First-principles data

Formula  Symmetry  System  Method  Result
orthorhombic ZrSnO4  Cmmm, no. 65  -  HSE06@PBE  calculated energy band gap 4.21 eV
Zr3C2  Fddd  -  r2SCAN  density 6.28 g/cm3; decomposition energy (negative if stable) -15 meV atom⁻¹; E_coh 7.35 eV/atom; N(EF) 0.29 per eV per atom
orthorhombic Pa2Mo2O11  Cmm2, no. 35  -  r2SCAN  density 3.95 g/cm3; decomposition energy (negative if stable) 63 meV atom⁻¹; E_coh 6.49 eV/atom
Cd3Cr2O6  C2/m  -  r2SCAN+U  calculated minimum vertical gap between the valence and conduction bands 1.53 eV
tetragonal YCo2Si2  I4/mmm, no. 139  -  PET-OMAD-S (machine-learned potential)  GH 99.35 GPa; Young's modulus (Voigt–Reuss–Hill average) 243.7 GPa; C11 260.3 GPa; C12 100.5 GPa; C13 94.23 GPa; C33 240.4 GPa
rhombohedral AgScS2 (11-20)  R3m, no. 160  7.5 Å film  HSE06  calculated Eg (direct) 2.925 eV
orthorhombic Cu2ZnIn  Pnma, no. 62  -  r2SCAN  calculated energy band gap 0.00 eV
Si: the Si(001) surface with 1 Ge, 1 P and 3 H added, structure f356f3  -  -  Ours   (PBEsol)  ΔE vs. initial structure -0.34 eV